First-principles data

Within r²SCAN, Sr2AgIn (P21/m) is found to have an electron occupation of the 4d subshell per silver atom of 9.9, a centre of gravity of the occupied Ag 4d states with respect to the Fermi energy of -4.88 eV, an electron occupation of the 5s subshell per indium atom of 1.6, a centre of gravity of the occupied In 5s states with respect to the Fermi energy of -5.29 eV, an electron occupation of the 5p subshell per indium atom of 3.4 and a centre of gravity of the occupied In 5p states with respect to the Fermi energy of -1.12 eV.

LiLuO2 (Pnma) was studied in r²SCAN, where its ΔHf equals -3.2 eV atom⁻¹.

MoGa2 (P6222, No. 180) was studied in PET-OMAD-S (machine-learned potential), where its ΔHf equals 0.0 eV atom⁻¹.

The (010) surface of NaLiTe (Pnma) (9.1 Å film) was studied in TPSS, where its E_vac − E_CBM equals 2.2 eV.